Simulation summary

C₃₀H₂₆F₈S₂ (space group P1̄, No. 2)
functional: r2SCAN+rVV10 shifted to the HSE06 gap
onset of direct absorption at 1 per μm: 3.16 eV
calculated onset above band gap: 0.35 eV
onset of direct absorption at 10 per μm: 3.18 eV
direct absorption at 589 nm: 0.00 per μm
efficiency of an ideal solar cell 0.5 μm thick by direct absorption: 2.1 %